Simulation summary

rVV10 gives InPd3Ca2 (space group R-3m) a volume of the unit cell (hexagonal axes, 18 atoms) of 379.6 Å³.
r2SCAN predicts that RhCaGe (space group Pnma) has a volume of the unit cell of 226.3 Å³, a number of atoms in the cell of 12 and a volume per atom of 18.86 Å³.
r2SCAN gives Ni9Y2B (space group P6/mmm) a volume of the unit cell (24 atoms) of 305.0 Å³ and a volume per atom of 12.71 Å³.
r2SCAN gives LiSr3CeMgCd4As7 (space group R3m) a volume of the unit cell (hexagonal axes) of 1298 Å³ and a number of atoms in the cell of 51.
LDA gives MnPbAl2 (space group I4/mmm) a volume of the unit cell (8 atoms) of 137.3 Å³ and a volume per atom of 17.16 Å³.
r2SCAN+U predicts that NiKO2 (space group C2/m) has a volume of the unit cell of 94.40 Å³, a number of atoms in the cell of 8 and a volume per atom of 11.80 Å³.
r2SCAN predicts that Ru2AsS (space group Pmm2) has a volume of the unit cell of 60.95 Å³ and a number of formula units Z of 1.
r2SCAN predicts that VInAgF6 (space group F-43m) has a volume of the unit cell (36 atoms) of 614.9 Å³.
r2SCAN gives CaFe2O4-type Gd2BaO4 a volume of the unit cell of 452.2 Å³, a number of atoms in the cell of 28 and a volume per atom of 16.15 Å³.
PBE predicts that Ni6ErSi6 (space group P6/mmm) has a volume of the unit cell (13 atoms) of 164.5 Å³.
r2SCAN predicts that KPN2 (space group Fd-3m) has a volume of the unit cell of 405.6 Å³, a number of formula units Z of 8 and a volume per atom of 12.68 Å³.
r2SCAN+rVV10 gives GeS (space group P6_3mc) (remark: doubtful: it relaxed to a cell whose proportions differ from the given one's by over 8%) a volume of the unit cell (4 atoms) of 93.16 Å³.
LDA gives BiNa2SbO4 (space group C2) a volume of the unit cell of 231.6 Å³ and a number of atoms in the cell of 16.
PBEsol predicts that RuSrSi (space group P4/nmm) has a volume of the unit cell of 136.0 Å³, a number of atoms in the cell of 6 and a volume per atom of 22.67 Å³.
HSE06 predicts that Ni2Pt3Ru (space group P3m1) (remark: doubtful) has a volume of the unit cell of 85.03 Å³ and a number of formula units Z of 1.
HSE06 predicts that TlPS3 (space group Immm) has a volume of the unit cell of 538.9 Å³ and a number of formula units Z of 4.